DFT results

Formula; Space group; Case; Method; Remark; Result
HfGe on InP(110); -; -; r2SCAN with HSE06 band edges; this method failed its lab check; "E_c − E_F at the interface 0.21 eV; E_F − E_v at the interface 1.13 eV"
rhombohedral NbZr₃C₄; R-3m; -; r²SCAN; -; calculated energy band gap 0.00 eV
orthorhombic ZnCa₂AsP; Cmc2₁; T/K = 300; r²SCAN; -; "lattice thermal conductivity κ_L 2.9 W m-1 K-1; κ_lat without phonon-isotope scattering 2.9 W m-1 K-1; κ_lat (grain size 100 nm) 2.2 W m-1 K-1; lattice thermal diffusivity 1.7 mm²/s; constant-volume volumetric heat capacity ρc_v 1.69 MJ/(m³ K); mode-heat-capacity-weighted average anharmonic linewidth as a percentage of frequency 1.5"
(201) orthorhombic Pr₃SbO₇ surface; Cmcm; O (out of PrO₂) termination above O (out of PrO₂), PrSbO (out of PrSbO₂) and PrO₂, from the bulk band edges; HSE06; 4f levels left out; surface electron affinity (EA) 3.00 eV